At the r2SCAN level, Sc2Rh3In in P-3m1, no. 164 shows a unit cell volume of 196.7 Å³ and a number of formula units Z of 2.
At the r2SCAN level, Ca6Mg7 in R-3m shows a unit cell volume (hexagonal axes) of 1209 Å³ and a number of formula units Z of 3.
At the HSE06+D3 level, Ga2TeSe in R3m, no. 160 shows a unit cell volume (hexagonal axes) of 341.6 Å³ and a number of formula units Z of 3.
At the r2SCAN level, CaMgAu2Al in F222, no. 22 shows a unit cell volume of 423.1 Å³, a number of atoms in the cell of 20 and a volume per atom of 21.16 Å³.
According to r2SCAN, rock-salt YN in Fm-3m, no. 225 has a volume of the unit cell (Z = 4) of 117.3 Å³.
At the PET-OMat-S (machine-learned potential) level, Ti2C in Fd-3m shows a volume of the conventional unit cell of 644.6 Å³, a number of formula units Z of 16 and a volume per atom of 13.43 Å³.
According to PET-OMat-S (machine-learned potential), cotunnite-type PbF2 has a cell volume of 202.3 Å³ and a number of formula units Z of 4.
According to r2SCAN, Ta2ReIr in Fm-3m, no. 225 has a unit cell volume (16 atoms) of 258.6 Å³.
According to r2SCAN, Ca3Pd2Ga9 in Immm, no. 71 has a cell volume V of 515.5 Å³ and a number of atoms in the cell of 28.
According to r2SCAN, Cu2S in Cmc21, no. 36 has a volume of the unit cell (Z = 4) of 193.0 Å³.
At the rVV10 level, FeTaTeSe2 in Pm, no. 6 (remark: not the ground state) shows a unit cell volume (Z = 2) of 232.1 Å³.
According to PBEsol, Ra2LaAsO6 in Fm-3m, no. 225 has a volume of the conventional unit cell of 603.2 Å³ and a number of formula units Z of 4.
According to PBEsol, ZrScInC in P-6m2, no. 187 has a conventional cell volume of 143.7 Å³, a number of formula units Z of 2 and a volume per atom of 17.97 Å³.
At the PBEsol level, carobbiite (KF) shows a unit cell volume of 148.2 Å³ and a number of formula units Z of 4.
According to TM, BaMgPt2In in I-4m2, no. 119 has a unit cell volume (10 atoms) of 229.2 Å³.
According to r2SCAN, In2Ga4O9 in P-3c1, no. 165 has a unit cell volume (Z = 2) of 318.9 Å³.